DFT results

With vdW-DF-C09, we obtain for rhombohedral NiCrF6 (R-3, rhombohedral) (remark: not the ground state) a density of states within about 0.2 eV of the Fermi level of 0.833 states/eV per atom, a spin polarisation near the Fermi level of 98.55 % and a largest spin moment on one atom of 1.988 μB.

Calculations on tetragonal LiAgMoO4 (I-4, tetragonal) with r²SCAN yield a lattice constant a of 5.078 Å, a lattice constant c of 8.511 Å, a density of 4.157 g/cm³ and a mean distance to the nearest neighbour of 1.878 Å.

Calculations on trigonal BaAgIrF6 (P312, trigonal) with HSE06 yield a computed band gap of 3.79 eV.

With HSE06, we obtain for rhombohedral InGaF6 (R-3, rhombohedral) a density-of-states mass of the electrons in HSE06 of 0.51 mₑ, a complexity factor of the electrons in HSE06 of 1, an electron mass in HSE06, in the lightest direction of 0.48 mₑ, an electron mass in HSE06, in the heaviest direction of 0.53 mₑ, an assured complexity factor of the electrons in HSE06 of 1 and an assured density-of-states mass of the electrons in HSE06 of 0.51 mₑ.

Calculations on an iron-on-zinc substitution (FeZn) in cubic spinel ZnAl2S4 (optimal growth conditions for forming the defect) with r2SCAN with HSE06 band edges yield a formation energy with Fermi level at valence band top (charge +3) of -0.36 eV, a formation energy with Fermi level at valence band top (charge +1) of -1.33 eV, a formation energy with Fermi level at valence band top (charge 0) of 0.00 eV and a formation energy with Fermi level at valence band top (charge -1) of 2.77 eV.

With r2SCAN+rVV10, we obtain for triclinic C15H11CuN11 (P-1, triclinic) a nearest neighbours (C–H) of 1.08 Å, a nearest neighbours (N–N) of 1.16 Å, a nearest neighbours (C–N) of 1.33 Å and a nearest neighbours (Cu–N) of 1.98 Å.

Calculations on monoclinic B7O6N3 (Cm, monoclinic) with r2SCAN+rVV10 yield a volume of 9.3 Å³ per atom.

With r²SCAN, we obtain for orthorhombic YNiGa4 (Cmcm, orthorhombic) a rms displacement along one axis at 0 K (Y) of 0.040 Å, a rms displacement along one axis at 0 K (Ni) of 0.042 Å and a rms displacement along one axis at 0 K (Ga) of 0.045 Å.